Formula, Space group, System, Theory, Minimum optical phonon frequency ω_min at the Γ point (imaginary modes negative) [cm^-1]
WPtAg, P4/nmm, +2.4% isotropic strain within the (001) plane, PET-OMat-S (machine-learned potential), 24.14